Computed values

r2SCAN predicts that VMo5Cr4 [P4/mmm] has a volume of the unit cell of 137.7 Å³ and a number of formula units Z of 1.

LAK gives WIr [Pm-3m] a volume of the unit cell of 31.31 Å³ and a number of atoms in the cell of 2.

r2SCAN predicts that Na3TaS4 [I-42m] has a volume of the unit cell of 447.8 Å³, a number of formula units Z of 2 and a volume per atom of 27.98 Å³.

r2SCAN gives narsarsukite (Na2TiSi4O11) a volume of the unit cell (Z = 4) of 901.4 Å³ and a volume per atom of 12.52 Å³.

PBEsol gives ErPdO2 [R-3m] a volume of the unit cell (hexagonal axes, 12 atoms) of 180.8 Å³.

EAM (force field) gives MgMoPt6 [P4/mmm] a volume of the unit cell (8 atoms) of 124.3 Å³.

r2SCAN+rVV10 predicts that Y2W5O2 [I4/mmm] has a volume of the unit cell of 269.5 Å³, a number of atoms in the cell of 18 and a volume per atom of 14.97 Å³.

r2SCAN+rVV10 predicts that Mg2Cd2TeSe3 [C2] has a volume of the unit cell (16 atoms) of 459.8 Å³.

r2SCAN+SOC gives Ag2CuSiS4 [I-4] a volume of the unit cell (16 atoms) of 321.8 Å³.

r2SCAN predicts that Ba3Pd4Ag2 [C2/m] has a volume of the unit cell (Z = 2) of 486.7 Å³.

r2SCAN+D3(BJ) predicts that Al4Bi2SeS [I-4m2] has a volume of the unit cell (16 atoms) of 351.1 Å³.

r2SCAN+rVV10 predicts that La2Sc2O5 [Imma] has a volume of the unit cell of 519.1 Å³, a number of atoms in the cell of 36 and a volume per atom of 14.42 Å³.

r2SCAN gives Ca2AgIn5 [I4/mmm] a volume of the unit cell of 395.4 Å³ and a number of formula units Z of 2.

PET-MAD-S 1.6+D3(BJ) (machine-learned potential) predicts that InGaAl4P2As4 [Cm] has a volume of the unit cell (24 atoms) of 541.1 Å³.

r2SCAN+rVV10 predicts that Li3Fe5S8 [P-42m] has a volume of the unit cell of 308.5 Å³, a number of atoms in the cell of 16 and a volume per atom of 19.28 Å³.

r2SCAN+D3(BJ) gives K2YInO4 [P2/m] a volume of the unit cell of 120.5 Å³, a number of formula units Z of 1 and a volume per atom of 15.06 Å³.